Simulation summary

| compound | symmetry | system | method | remark | result |
|---|---|---|---|---|---|
| NbTeI | P31m | - | r²SCAN+rVV10 | - | density 6.55 g/cm³; energy above competing phases 120 meV/atom; cohesive energy 4.08 eV/atom |
| CoAu2CuSn4(11-20) slab | P3m1 | 4.1 Å film | r²SCAN+rVV10 | - | density of states within about 0.2 eV of the Fermi level 0.542 states/eV per atom |
| MgCrP4O12 | C2/c | - | r²SCAN+U | - | mean electron mass 2.20 m_e |
| SrFeOsO6 | P312 | - | r²SCAN+U | - | interband ε2 (3 eV) 8.2; interband ε2 (5 eV) 4.0 |
| Ga3AlP4 | P-43m | Mg substituting for Al, in the growth that favours it most | r²SCAN with HSE06 band edges | - | formation energy with Fermi level at valence band top (charge 0) 1.63 eV; formation energy with Fermi level at valence band top (charge -1) 1.70 eV |
| ZnSiAsP | I2_12_12_1 | n-type conduction | r²SCAN + spin-orbit coupling | - | Seebeck coefficient at 900 K (doping 1e+18 per cm³) -623 μV/K; Seebeck coefficient at 900 K (doping 1e+19 per cm³) -426 μV/K; Seebeck coefficient at 900 K (doping 1e+20 per cm³) -238 μV/K; Seebeck coefficient at 900 K (doping 1e+21 per cm³) -99 μV/K |
| V2Fe3Zn | P4/mmm | - | r2SCAN | - | mean interband ε2 from 800 to 2500 nm 41 |
| zincochromite (ZnCr2O4) | - | - | HSEsol | - | elastic constant C33 302 GPa; elastic constant C44 99.3 GPa; elastic constant C66 99.3 GPa |
| BaLaCuS3 | Pnma | n-type conduction | HSE06 + spin-orbit coupling | - | Seebeck coefficient at 600 K (doping 1e+18 per cm³) -556 μV/K; Seebeck coefficient at 600 K (doping 1e+19 per cm³) -359 μV/K; Seebeck coefficient at 600 K (doping 1e+20 per cm³) -170 μV/K; Seebeck coefficient at 600 K (doping 1e+21 per cm³) -37 μV/K |
| ScHfAu2 | P4/mmm | - | r2SCAN | - | reflectance (450 nm) 30 %; reflectance (550 nm) 38 %; reflectance (633 nm) 49 %; reflectance (650 nm) 50 % |
| K7CaY2B15O30 | R32 | - | r²SCAN shifted to the HSE06 gap | - | refractive index at long wavelengths 1.53; electronic permittivity 2.35; refractive index at 589 nm 1.54; birefringence at long wavelengths 0.004; birefringence at 589 nm 0.004; Abbe number 70 |
| Ag4Al | I4/m | - | optPBE-vdW | - | volume 17.5 Å³/atom |
| chalcopyrite MgSnAs2 | I-42d | - | r²SCAN + spin-orbit coupling | The undoped crystal's own electrons and holes change the coefficient by 10 μV/K or more up to 10¹⁸ per cm³ at 900 K, and the second set's often at heavier doping and lower temperature too. Those values hang on the gap, and on giving electrons and holes the same relaxation time. r2SCAN usually makes a gap too narrow. HSE06 gives these bands a gap of 1.25 eV | undoped carriers of each sign (600 K) 9.2e+14 per cm³; undoped carriers of each sign (900 K) 5e+16 per cm³ |
| YCu4Ag | F-43m | - | r2SCAN | - | nearest neighbours (Cu–Cu) 2.48 Å; nearest neighbours (Cu–Ag) 2.94 Å; nearest neighbours (Y–Cu) 2.94 Å |
| Sc2Cr4Ge5 | Ibam | - | r2SCAN | - | volume 15.9 Å³/atom |
| La3Pd4Si4 | Immm | - | r2SCAN | - | resistivity times mean free path along worst axis 28.0 ×10⁻¹⁶ Ω m² |